First-principles data

Crystal, Symmetry, Theory, States at the Fermi level [per eV per atom]
NiPd9Cu2, P4/mmm, DFT-r2SCAN, 1.06
La2CuZn2, C2/m, DFT-r2SCAN, 0.72